compound & symmetry & theory & remark & result \\
\hline
Al2 Ga1 Hf3 Ni1 Pd2 & No. 38 & DFT (r2SCAN) & metallic, and in good metals electrons carry most of the heat & bulk/shear modulus ratio 2.05; v$_{l}$ 5.01 km s⁻¹; v$_{t}$ 2.72 km s⁻¹; v$_{m}$ 3.04 km s⁻¹; Debye temperature θ$_{D}$ 355 K; minimum lattice contribution to the thermal conductivity 0.89 W/m·K \\
BOYS & No. 148 & hybrid DFT (HSE06) & - & ε$_{inf}$ 2.92; refractive index n 1.71; linear birefringence 0.028; normal-incidence reflectivity from ε$_{∞}$ 0.069; α$_{el}$ 19.3 Å³ per formula unit \\
Ca4 Se5 Y1 & No. 87 & r2SCAN+rVV10 & - & V/N 25.1 Å³/atom \\
Ba1 Mg3 O6 Sr2 & No. 5 & DFT (LDA) & - & calculated electronic band gap 3.02 eV \\
F5 Sb1 Zn1 & No. 9 & DFT (r2SCAN) & - & E_above_hull 74 meV per atom; energy of cohesion 3.66 eV per atom; crystallographic density D$_{x}$ 4.50 g/cm3; SOC-corrected formation energy -2.447 eV per atom \\
O1 Si1 Zr3 & No. 63 & DFT (r2SCAN) & - & bulk elastic modulus 162 GPa \\
Ba2 Fe1 In1 O5 & No. 36 & r2SCAN+U & - & elastic constant C$_{44}$ 40.1 GPa; elastic constant C$_{55}$ 41.7 GPa; elastic constant C$_{66}$ 49.5 GPa \\
Nb3 S5 & No. 1 & DFT (r2SCAN) & - & elastic constant C$_{45}$ -1.4 GPa; elastic constant C$_{46}$ 8.4 GPa; elastic constant C$_{56}$ -1.0 GPa \\
In1 Sn1 Zr6 & No. 187 & DFT (r2SCAN) & - & colour parameter L* 79; colour parameter a* -1; yellowness (b*) 2; colour coordinate C* (CIELAB) 2 \\
Ta$_{2}$Ni(110) contact to Ba$_{2}$TiSi$_{2}$O$_{8}$(100) & - & r2SCAN+rVV10 with HSE06 band edges & this method failed a lab check: a barrier's change between two metals on one substrate & φ$_{Bn}$ 1.04 eV; φ$_{Bp}$ 4.82 eV \\
Ba1 O5 Pu1 Rb2 & No. 71 & r2SCAN+U & - & net magnetic moment μ 0.00 Bohr magnetons per atom \\
HfTi2ZnN & P4/mmm & DFT (r2SCAN) & - & real relative permittivity (n² − k²) at 633 nm 7.3; Im(ε) at 633 nm 21 \\